Computed values

formula & symmetry & method & p-type limit of E$_F$ − E$_V$ [eV] & n-type doping limit (E$_{CBM}$ − E$_F$) [eV] \\
\hline
Ag$_5$(PO$_4$)Se & P4/nmm, No. 129 & r2SCAN with HSE06 band edges & 0.18 & -0.18 \\
MgZrIrIn intermetallic & F$\bar{4}$3m, No. 216 & r2SCAN with HSE06 band edges & -0.21 & 0.82 \\